Computed values

| Crystal | Symmetry | Method | Remark | Result |
|---|---|---|---|---|
| BaIrGe3 | I4mm | r2SCAN | - | M_tot per f.u. 0.00 μB |
| Pd₂As | P6₃/mmc | r2SCAN | - | magnetic moment 0.00 μB/formula unit |
| Co₈NbTa₃ | P3m1 | PBEsol | - | total spin moment 0.46 μB per formula unit |
| IrNi₂Co₉ | P6̄2m | r²SCAN+rVV10 | another spin order may be lower | total spin moment 18.26 μB per formula unit |